With Boltzmann transport with scattering in proportion to the density of states (r²SCAN's bands fitted to HSE06's, with spin-orbit coupling), we obtain for Sb2 Sn1 Sr1 (I-42d, no. 122) (temperature: 300, bands: hse06) a Seebeck coefficient α (no doping, 300 K, 1/τ ∝ DOS) of 332 μV K⁻¹.